First-principles data

At the r2SCAN+rVV10 level, Y2PdTe (Cmcm) shows a mean Bader basin volume (Y) of 16.8 Å³, a mean Bader basin volume (Pd) of 30.5 Å³ and a mean Bader basin volume (Te) of 38.7 Å³.